Simulation summary

| crystal | space group | functional | remark | bulk modulus [GPa] |
|---|---|---|---|---|
| Sb₄O₅I₂ | P2₁/c, No. 14 | r2SCAN+rVV10 | - | 35 |
| BaScSi | P4/nmm, No. 129 | r2SCAN+rVV10 | - | 41 |
| CaAlGaPo₄ | I222, No. 23 | PET-MAD-S 1.6+D3(BJ) (machine-learned potential) | - | 27 |
| V₂NbCo₃ | P4/mmm, No. 123 | r²SCAN | doubtful: it relaxed to a cell whose proportions differ from the given one's by over 8% | 202 |